Computed values

Within r²SCAN, YPd4Ga2Al in R-3m is found to have an energy above hull of 62 meV/atom, a cohesive energy of 4.53 eV/atom, a states at Fermi level of 0.38 per eV per atom, an unenhanced Sommerfeld coefficient of 7.12 mJ/(mol K²) and a density of 8.48 g/cm³.

Within r²SCAN, tetragonal AuCoCaP in P4/nmm is found to have an energy above hull of 48 meV/atom, a cohesive energy of 4.18 eV/atom, a states at Fermi level of 0.50 per eV per atom, an unenhanced Sommerfeld coefficient of 4.72 mJ/(mol K²), a density of 7.51 g/cm³ and a formation energy with spin-orbit coupling of -0.777 eV/atom.

Sr8MgIn2 in Immm was studied in r²SCAN, where its energy above hull equals 72 meV/atom, its cohesive energy equals 2.09 eV/atom, its states at Fermi level equals 0.49 per eV per atom, its unenhanced Sommerfeld coefficient equals 12.8 mJ/(mol K²) and its density equals 3.44 g/cm³.

Within r²SCAN, tetragonal Co2YGe2 in P4/nmm is found to have an energy above hull of 73 meV/atom, a cohesive energy of 4.75 eV/atom, a states at Fermi level of 0.60 per eV per atom, an unenhanced Sommerfeld coefficient of 7.10 mJ/(mol K²) and a density of 7.42 g/cm³.

Within r²SCAN, tetragonal Ru5NiSc2B2 in P4/mbm is found to have an energy above hull of 50 meV/atom, a cohesive energy of 6.12 eV/atom, a states at Fermi level of 0.82 per eV per atom, an unenhanced Sommerfeld coefficient of 19.3 mJ/(mol K²) and a density of 8.81 g/cm³.

Within r²SCAN, monoclinic Co2Zr8C in C2/m is found to have an energy above hull of 50 meV/atom, a cohesive energy of 5.96 eV/atom, a states at Fermi level of 0.93 per eV per atom, an unenhanced Sommerfeld coefficient of 24.2 mJ/(mol K²) and a density of 6.78 g/cm³.

monoclinic LaSrBa2S4 in P2/m was studied in r2SCAN+rVV10, where its energy above hull equals 27 meV/atom, its cohesive energy equals 5.30 eV/atom, its states at Fermi level equals 0.26 per eV per atom, its unenhanced Sommerfeld coefficient equals 4.88 mJ/(mol K²) and its density equals 4.52 g/cm³.

monoclinic Y4GeSiTe2 in P2/m was studied in r2SCAN+rVV10, where its energy above hull equals 8 meV/atom, its cohesive energy equals 5.28 eV/atom, its states at Fermi level equals 0.11 per eV per atom, its unenhanced Sommerfeld coefficient equals 2.16 mJ/(mol K²), its density equals 5.40 g/cm³ and its formation energy with spin-orbit coupling equals -1.366 eV/atom.

Within r²SCAN, rhombohedral MgCu3Rb2F12 in R-3m is found to have an energy above hull of 0.0 meV/atom, a cohesive energy of 3.85 eV/atom, a states at Fermi level of 0.25 per eV per atom, an unenhanced Sommerfeld coefficient of 10.4 mJ/(mol K²) and a density of 3.94 g/cm³.

tetragonal InZn2Pd5Ca2 in P4/mbm was studied in r²SCAN, where its energy above hull equals 3 meV/atom, its cohesive energy equals 3.69 eV/atom, its states at Fermi level equals 0.29 per eV per atom, its unenhanced Sommerfeld coefficient equals 6.9 mJ/(mol K²) and its density equals 8.03 g/cm³.

Within r²SCAN, orthorhombic TlTh in Pbcm is found to have an energy above hull of 0.0 meV/atom, a cohesive energy of 4.27 eV/atom, a states at Fermi level of 0.83 per eV per atom, an unenhanced Sommerfeld coefficient of 3.90 mJ/(mol K²), a density of 12.12 g/cm³ and a formation energy with spin-orbit coupling of -0.319 eV/atom.

Within r²SCAN, orthorhombic Ga2MnSc3 in Cmmm is found to have an energy above hull of 66 meV/atom, a cohesive energy of 3.97 eV/atom, a states at Fermi level of 0.72 per eV per atom, an unenhanced Sommerfeld coefficient of 10.26 mJ/(mol K²) and a density of 4.82 g/cm³.

Ca4Al3Si in Pmm2 was studied in r²SCAN, where its energy above hull equals 65 meV/atom, its cohesive energy equals 3.32 eV/atom, its states at Fermi level equals 0.64 per eV per atom, its unenhanced Sommerfeld coefficient equals 12.08 mJ/(mol K²) and its density equals 2.05 g/cm³.

Within r²SCAN, monoclinic Cu2Mg3Y4 in C2/m is found to have an energy above hull of 82 meV/atom, a cohesive energy of 3.36 eV/atom, a states at Fermi level of 0.67 per eV per atom, an unenhanced Sommerfeld coefficient of 14.22 mJ/(mol K²) and a density of 4.21 g/cm³.

orthorhombic Sn4NiLa2 in Amm2 was studied in r²SCAN, where its energy above hull equals 0.0 meV/atom, its cohesive energy equals 4.37 eV/atom, its states at Fermi level equals 0.43 per eV per atom, its unenhanced Sommerfeld coefficient equals 7.07 mJ/(mol K²), its density equals 7.30 g/cm³ and its formation energy with spin-orbit coupling equals -0.717 eV/atom.

Within r²SCAN, orthorhombic Pd2CaSr2 in Immm is found to have an energy above hull of 42 meV/atom, a cohesive energy of 3.30 eV/atom, a states at Fermi level of 0.44 per eV per atom, an unenhanced Sommerfeld coefficient of 5.15 mJ/(mol K²) and a density of 4.84 g/cm³.

BaSr3As3 in P213 was studied in r2SCAN+rVV10, where its energy above hull equals 60 meV/atom, its cohesive energy equals 3.77 eV/atom, its states at Fermi level equals 0.99 per eV per atom, its unenhanced Sommerfeld coefficient equals 16.38 mJ/(mol K²) and its density equals 4.77 g/cm³.

Within r²SCAN, B2 AuYb is found to have an energy above hull of 22 meV/atom, a cohesive energy of 3.65 eV/atom, a states at Fermi level of 0.98 per eV per atom, an unenhanced Sommerfeld coefficient of 4.64 mJ/(mol K²), a density of 13.6 g/cm³ and a formation energy with spin-orbit coupling of -0.958 eV/atom.

tetragonal GaPtPd2 in P4/mmm was studied in r²SCAN, where its energy above hull equals 47 meV/atom, its cohesive energy equals 4.63 eV/atom, its states at Fermi level equals 0.90 per eV per atom, its unenhanced Sommerfeld coefficient equals 8.48 mJ/(mol K²), its density equals 13.45 g/cm³ and its formation energy with spin-orbit coupling equals -0.443 eV/atom.

Within r²SCAN, monoclinic Ga4Au7Ca3 in C2/m is found to have an energy above hull of 12 meV/atom, a cohesive energy of 3.59 eV/atom, a states at Fermi level of 0.36 per eV per atom, an unenhanced Sommerfeld coefficient of 11.8 mJ/(mol K²), a density of 10.6 g/cm³ and a formation energy with spin-orbit coupling of -0.634 eV/atom.

Within r²SCAN, hexagonal Pd2Ni12Ge7 in P-6 is found to have an energy above hull of 41 meV/atom, a cohesive energy of 4.61 eV/atom, a states at Fermi level of 0.33 per eV per atom, an unenhanced Sommerfeld coefficient of 16.2 mJ/(mol K²) and a density of 9.20 g/cm³.

cubic HgLu3N in Pm-3m was studied in r²SCAN, where its energy above hull equals 16 meV/atom, its cohesive energy equals 4.75 eV/atom, its states at Fermi level equals 0.09 per eV per atom, its unenhanced Sommerfeld coefficient equals 1.05 mJ/(mol K²), its density equals 12.31 g/cm³ and its formation energy with spin-orbit coupling equals -1.137 eV/atom.

Within r²SCAN, orthorhombic ZnY2B2 in Cmmm is found to have an energy above hull of 62 meV/atom, a cohesive energy of 4.89 eV/atom, a states at Fermi level of 0.57 per eV per atom, an unenhanced Sommerfeld coefficient of 6.75 mJ/(mol K²) and a density of 5.30 g/cm³.

Within r²SCAN, hexagonal In3IrCa3Ge2 in P-62m is found to have an energy above hull of 34 meV/atom, a cohesive energy of 3.78 eV/atom, a states at Fermi level of 0.66 per eV per atom, an unenhanced Sommerfeld coefficient of 13.95 mJ/(mol K²), a density of 6.51 g/cm³ and a formation energy with spin-orbit coupling of -0.633 eV/atom.

La3Pd5Al6 in Pmmn was studied in r²SCAN, where its energy above hull equals 55 meV/atom, its cohesive energy equals 4.67 eV/atom, its states at Fermi level equals 0.47 per eV per atom, its unenhanced Sommerfeld coefficient equals 15.7 mJ/(mol K²) and its density equals 6.72 g/cm³.

Within r²SCAN, monoclinic Sn4Mg2Sr in C2/c is found to have an energy above hull of 90 meV/atom, a cohesive energy of 2.89 eV/atom, a states at Fermi level of 0.39 per eV per atom, an unenhanced Sommerfeld coefficient of 6.51 mJ/(mol K²), a density of 5.28 g/cm³ and a formation energy with spin-orbit coupling of -0.280 eV/atom.

orthorhombic PdY3N in Cmcm was studied in r²SCAN, where its energy above hull equals 77 meV/atom, its cohesive energy equals 5.33 eV/atom, its states at Fermi level equals 0.59 per eV per atom, its unenhanced Sommerfeld coefficient equals 6.90 mJ/(mol K²) and its density equals 6.13 g/cm³.

monoclinic Ga3Y5 in C2/m was studied in r²SCAN, where its energy above hull equals 16 meV/atom, its cohesive energy equals 4.24 eV/atom, its states at Fermi level equals 0.67 per eV per atom, its unenhanced Sommerfeld coefficient equals 12.64 mJ/(mol K²) and its density equals 5.17 g/cm³.

tetragonal Cu2VHfGe4 in P4mm was studied in r²SCAN, where its energy above hull equals 51 meV/atom, its cohesive energy equals 4.54 eV/atom, its states at Fermi level equals 0.21 per eV per atom, its unenhanced Sommerfeld coefficient equals 3.92 mJ/(mol K²), its density equals 8.93 g/cm³ and its formation energy with spin-orbit coupling equals -0.245 eV/atom.

VW6Mo in P4/mmm was studied in r²SCAN, where its energy above hull equals 1 meV/atom, its cohesive energy equals 7.32 eV/atom, its states at Fermi level equals 0.37 per eV per atom, its unenhanced Sommerfeld coefficient equals 7.04 mJ/(mol K²), its density equals 16.7 g/cm³ and its formation energy with spin-orbit coupling equals -0.049 eV/atom.

cubic PtBiSe in P213 was studied in r²SCAN, where its energy above hull equals 0.0 meV/atom, its cohesive energy equals 3.89 eV/atom, its states at Fermi level equals 0.47 per eV per atom, its unenhanced Sommerfeld coefficient equals 3.36 mJ/(mol K²), its density equals 11.66 g/cm³ and its formation energy with spin-orbit coupling equals -0.318 eV/atom.

tetragonal Al4IrCo3 in P4/mmm was studied in r²SCAN, where its energy above hull equals 15 meV/atom, its cohesive energy equals 5.12 eV/atom, its states at Fermi level equals 0.22 per eV per atom, its unenhanced Sommerfeld coefficient equals 4.16 mJ/(mol K²), its density equals 8.30 g/cm³ and its formation energy with spin-orbit coupling equals -0.655 eV/atom.